Simulation summary

compound & symmetry & theory & DOS at E$_{F}$ [per eV per atom] \\
\hline
YSc2HfP4 & P2/m & r2SCAN & 0.20 \\
MgZr$_{3}$Pd$_{12}$ intermetallic & #123 & r2SCAN & 0.27 \\
YPt$_{2}$In intermetallic & #38 & r2SCAN & 0.31 \\
MgNb$_{2}$Ni$_{9}$ intermetallic & #123 & r2SCAN & 0.21 \\
Hf$_{4}$AgIn intermetallic & #65 & r2SCAN & 0.68 \\
cesium silver oxide (Cs$_{6}$Ag$_{2}$O) & #186 & r2SCAN & 0.49 \\
nickel aluminum arsenide (Ni$_{4}$AlAs$_{3}$) & #187 & r2SCAN & 0.60 \\
LaRhCuGa$_{2}$ intermetallic & #129 & r2SCAN & 0.74 \\
Y$_{2}$Mg$_{2}$Co intermetallic & #15 & r2SCAN & 0.65 \\
LaYIr$_{2}$Al intermetallic & #44 & r2SCAN & 0.44 \\
BiScS2 & P3m1 & r2SCAN+rVV10 & 0.14 \\
TiNiZn$_{2}$ intermetallic & #216 & r2SCAN & 0.42 \\
La3Fe2Ga3 & C2/m & r2SCAN & 0.58 \\
β-ZrSi & Cmcm & r2SCAN & 0.24 \\
MgPd$_{2}$ intermetallic & #12 & r2SCAN & 0.31 \\
IrGa intermetallic & #12 & r2SCAN & 0.22 \\
GdRu$_{2}$Al$_{10}$ intermetallic & #63 & r2SCAN & 0.23 \\
Y2NiZn7 & P-4m2 & r2SCAN & 0.56 \\
Mn3RuN & Pmmm & r2SCAN & 0.54 \\
Zn$_{3}$Al intermetallic & #47 & r2SCAN & 0.27 \\
Ti$_{4}$Mo$_{3}$Ir intermetallic & #47 & r2SCAN & 1.11 \\
Sc3Ga2Al & P4/mmm & r2SCAN & 0.41 \\
lanthanum titanium nitride (La$_{4}$TiN$_{5}$) & #79 & r2SCAN & 0.22 \\
Cr$_{2}$Ni$_{9}$Al intermetallic & #123 & r2SCAN & 0.98 \\